First-principles data

Rh3Pt6B (R3m) was studied in r2SCAN, where its volume of the conventional unit cell (hexagonal axes, Z = 3) equals 421.2 Å³ and its volume per atom equals 14.04 Å³. Within r2SCAN, In6P5N (P31m) is found to have a unit cell volume of 284.5 Å³, a number of formula units Z of 1 and a volume per atom of 23.71 Å³. SnAgMgLi (F-43m) was studied in PET-MAD-S 1.6 (machine-learned potential), where its volume of the unit cell equals 297.6 Å³ and its number of formula units Z equals 4. Within HSE06, ordered Mg0.25Cd0.75S (R3m) is found to have a unit-cell volume (hexagonal axes) of 594.8 Å³ and a number of atoms in the cell of 24. CoMnB2 (I-4m2) was studied in PBE, where its cell volume V (16 atoms) equals 128.6 Å³. TiSi3O8 (P2/m) was studied in rigid-ion Morse (force field), where its volume of the conventional unit cell equals 106.1 Å³ and its number of atoms in the cell equals 12. Within r2SCAN, BaPbTe2 (R-3m) is found to have a cell volume V (hexagonal axes) of 473.1 Å³ and a number of formula units Z of 3. C8H12Se4 (P-1) was studied in r2SCAN+D3(BJ), where its cell volume equals 290.1 Å³, its number of atoms in the cell equals 24 and its volume per atom equals 12.09 Å³. Within PBE+D3, α-Zn2BaAs2 is found to have a volume of the unit cell (20 atoms) of 452.6 Å³. Within r2SCAN+D3(BJ), KBrCl2 (P6_3/mmc) is found to have a volume of the unit cell of 311.1 Å³ and a number of atoms in the cell of 8. Within PBEsol, Sn4In2NiPd (P-3m1) is found to have a unit-cell volume of 181.0 Å³ and a number of formula units Z of 1. CaZnPb (P63/mmc) was studied in r2SCAN, where its volume of the conventional unit cell equals 157.0 Å³ and its number of formula units Z equals 2.